Computed values

PdTi$_{6}$C$_{4}$ (space group Cmcm) was studied in DFT-r2SCAN, where its energy above the ground-state hull equals 24 meV per atom, its energy of cohesion equals 6.57 eV/atom, its electronic density of states at the Fermi level N(E$_{F}$) equals 0.35 per eV per atom, its band-structure Sommerfeld coefficient γ$_{band}$ equals 9.1 mJ/(mol K²) and its crystal density equals 5.57 g/cm³.
Within PBEsol+DMFT, HfGa2-type Al$_{2}$Ti (+1.5% biaxial strain in the (001) plane) is found to have an electronic specific heat coefficient C$_{el}$/T of 2.718 mJ/(mol K²).
Within r2SCAN+rVV10, harmonic, GaMg$_{2}$AgTe$_{4}$ (space group I$\bar{4}$2m) is found to have a maximum phonon frequency (r2SCAN) of 287 1/cm, a phonon entropy at 298 K calculated with r2SCAN of 330.4 J/(mol K), a largest-magnitude imaginary frequency in the r2SCAN phonon spectrum (shown as negative, 0 if none) of 0 1/cm, a 1D u$_{rms}$(Te) at 0 K (r2SCAN) of 0.0431 angstrom, a centroid of the Te-projected phonon DOS calculated with r2SCAN of 103 1/cm and a tellurium mean force constant ⟨F⟩ calculated with r2SCAN of 107 N/m.
Within DFT-r2SCAN, CrFe5 (space group Cmmm) is found to have an energy above the ground-state hull of 68 meV per atom, an energy of cohesion of 4.40 eV/atom, an electronic density of states at the Fermi level N(E$_{F}$) of 0.54 per eV per atom, a band-structure Sommerfeld coefficient γ$_{band}$ of 7.68 mJ/(mol K²) and a crystal density of 7.79 g/cm³.
Within DFT-r2SCAN, Sc5Hf2Zr5 (space group P-1) is found to have an energy above the ground-state hull of 58 meV per atom, an energy of cohesion of 5.07 eV/atom, an electronic density of states at the Fermi level N(E$_{F}$) of 1.14 per eV per atom, a band-structure Sommerfeld coefficient γ$_{band}$ of 32.3 mJ/(mol K²), a crystal density of 6.09 g/cm³ and a SOC-corrected formation energy of 0.039 eV/atom.
Within PBEsol+DMFT, CoFeMn$_{2}$C$_{4}$ (space group I$\bar{4}$) (-1.2% uniaxial strain along [001]) is found to have an electronic specific heat coefficient C$_{el}$/T of 31.800 mJ/(mol K²).
Zn$_{7}$Ba$_{2}$F$_{18}$ (space group P$\bar{1}$) was studied in DFT-r2SCAN, where its lattice vibrational entropy at 50 K equals 59 J/(mol K), its lattice vibrational entropy at 100 K equals 205 J/(mol K), its lattice vibrational entropy at 200 K equals 494 J/(mol K), its lattice vibrational entropy at 298 K equals 716 J/(mol K), its lattice vibrational entropy at 600 K equals 1156 J/(mol K) and its lattice vibrational entropy at 1000 K equals 1490 J/(mol K).
Al$_{3}$Ni$_{3}$Ru$_{2}$Si$_{2}$ (space group Amm2) (+1% biaxial strain in the (001) plane) was studied in PBEsol+DMFT, where its electronic specific heat coefficient C$_{el}$/T equals 6.76 mJ/(mol K²).